Simulation summary

formula	symmetry	case	functional	result
AlIn3Sc2	No. 65	(131) slab	DFT (r2SCAN)	surface formation energy 0.97 J/m2
ZnCuNiSc	No. 216	-	hybrid DFT (HSE06)	ΔHf -0.33 eV atom⁻¹